DFT results

Within r2SCAN meta-GGA, stannite CoCu2SiS4 is found to have a mean Bader basin volume (Cu) of 13.3 Å³, a mean Bader basin volume (Co) of 13.0 Å³, a mean Bader basin volume (Si) of 6.3 Å³ and a mean Bader basin volume (S) of 23.7 Å³.

Within r2SCAN+rVV10, rhombohedral ordered Sr0.75Ca0.25I2 (R-3m, #166) is found to have a nearest neighbours (Ca–I) of 3.16 Å and a nearest neighbours (Sr–I) of 3.26 Å.

hexagonal Dy5Ge3C (P63/mcm, #193) was studied in r2SCAN meta-GGA, where its resistivity times mean free path along worst axis equals 69.2 ×10⁻¹⁶ Ω m².

trigonal La2STeH2 (P-3m1, #164) (+3% uniaxial strain along [1-100]) was studied in GW (G0W0 from r2SCAN), where its theoretical smallest direct gap equals 2.911 eV.

Si-B-Zn-O glass (cation ratio Si:B:Zn = 54:36:10) was studied in r2SCAN+rVV10 (remark: a learned potential made the glass; the cells have voids), where its Cahill-Pohl minimum thermal conductivity at 300 K equals 0.95 W/(m K), its Cahill-Pohl minimum thermal conductivity at high temperature equals 1.1 W/(m K), its longitudinal speed of sound equals 5.13 km/s and its transverse speed of sound equals 2.97 km/s.

trigonal SnTl2As2Se6 (P-3, #147) was studied in r2SCAN+rVV10 shifted to the HSE06 gap, where its theoretical onset above band gap equals 0.26 eV, its onset of direct absorption at 10 per μm equals 1.65 eV, its direct absorption at 589 nm equals 17 per μm and its efficiency of an ideal solar cell 0.5 μm thick by direct absorption equals 25.0 %.

Within r2SCAN+rVV10, MoSSe monolayer (Se side down) in contact with Cd(0001) is found to have a unrelaxed work of separation of 0.444 J/m², a spacing of 3.272 Å, a work function of the contact of 3.873 eV and a change of vacuum level on adding the sheet of 1.017 eV.

Within anisotropic Eliashberg theory in r2SCAN, Fe7Ru2Si9 (P-3m1) (spin-orbit: if heavy) is found to have a superconducting temperature by anisotropic Eliashberg theory in r2SCAN, with any correction for spin-orbit coupling of 0.0 K.

YCoAl11 (C2/m) was studied in r2SCAN meta-GGA, where its permittivity at 633 nm (ε1) equals -18 and its permittivity at 633 nm (ε2) equals 32.

Within r2SCAN+U shifted to the HSE06 gap, orthorhombic Co2TlLiF8 (Cmmm, #65) is found to have a refractive index at long wavelengths of 1.61, an electronic permittivity of 2.59, a refractive index at 589 nm of 1.65, a birefringence at long wavelengths of 0.059, a birefringence at 589 nm of 0.072 and an onset of direct absorption at 1 per μm of 2.92 eV.

Within r2SCAN meta-GGA, tetragonal PtPdZr6 (I4/mmm, #139) is found to have a states at the Fermi level of 0.72 per eV per atom.

Within r2SCAN meta-GGA, orthorhombic Sn5Ce3 (Cmcm, #63) is found to have a density of 7.43 g/cm³.